We ran SevenNet-l3i5 (machine-learned potential) on cubic Hf3GeO8 [P-43m] and found that its unit-cell volume (12 atoms) is 130.1 Å³. When C8H14AgNO5S [P-1] is calculated with r2SCAN+rVV10, the unit cell volume is 537.6 Å³ and the number of formula units Z is 2. We ran r²SCAN on Zr6Mn2Pt [Immm] and found that its unit cell volume is 720.7 Å³ and its number of atoms in the cell is 36. We ran GGA-PBEsol on tausonite (strontium titanium oxide) and found that its cell volume V (5 atoms) is 59.27 Å³. When orthorhombic SnSiGe2 [Pmm2] is calculated with SevenNet-l3i5 (machine-learned potential), the unit cell volume is 101.7 Å³ and the number of atoms in the cell is 4. We ran r²SCAN on monoclinic Cs2Ag2SnS4 [P2/c] and found that its unit-cell volume is 516.1 Å³ and its number of atoms in the cell is 18. We ran BLYP on monoclinic BaTe4O9 [C2/c] and found that its volume of the unit cell (112 atoms) is 2181 Å³. When monoclinic Li2CuVS3Se [Cm] is calculated with GGA-PBEsol, the unit cell volume (16 atoms) is 376.5 Å³. When tetragonal MgIr2Ga [P4/mmm] is calculated with HSE, the unit cell volume (Z = 1) is 55.90 Å³ and the volume per atom is 13.97 Å³. We ran r²SCAN on tetragonal SrRu2GeAs [I4mm] and found that its cell volume (10 atoms) is 192.1 Å³. When tetragonal Mg2NbRh4In [P4/mmm] is calculated with GGA-PBEsol, the unit cell volume (Z = 1) is 121.6 Å³ and the volume per atom is 15.20 Å³. When monoclinic SiGe5N8 [Pm] is calculated with revPBE+D3(BJ), the unit cell volume (14 atoms) is 169.1 Å³ and the volume per atom is 12.08 Å³.